Simulation summary

Formula  Space group  Functional  Result
CoSn4  P4/nbm  PBEsol  conventional cell volume 216.3 Å³; number of formula units Z 2
rhombohedral ordered Mg0.25Hg0.75S  R3m  PBEsol  volume of the unit cell (hexagonal axes) 592.9 Å³; number of atoms in the cell 24; volume per atom 24.71 Å³
hexagonal Sn4B2TeSe  P-6m2  HSE12  cell volume V 162.6 Å³; number of atoms in the cell 8; volume per atom 20.32 Å³
tetragonal Sc3PtNi2  P4/mmm  vdW-DF3-opt2  volume of the unit cell 96.69 Å³; number of atoms in the cell 6
Ba2TiF6  P21  r2SCAN+U  volume of the conventional unit cell 314.1 Å³; number of formula units Z 2
La3NdTe4Cl4  Fmm2  PET-OMat-S (machine-learned potential)  conventional cell volume (48 atoms) 1367 Å³
CsRbLi2Zn2O4  C222  r2SCAN+D3(BJ)-ATM  unit cell volume 288.5 Å³; number of formula units Z 2; volume per atom 14.42 Å³
monoclinic NaCu4S4  P2/c  r2SCAN  unit cell volume (Z = 2) 335.2 Å³
monoclinic Ca5P3  C2/m  r2SCANh  unit cell volume (Z = 4) 803.8 Å³
BaSrCdAs2  P3m1  PBE  cell volume V (5 atoms) 161.1 Å³
trigonal In2AlSb3  P3m1  PBEsol  conventional cell volume 196.6 Å³; number of atoms in the cell 6
triclinic Ti2NbBr6  P-1  r2SCAN+rVV10  cell volume (18 atoms) 452.9 Å³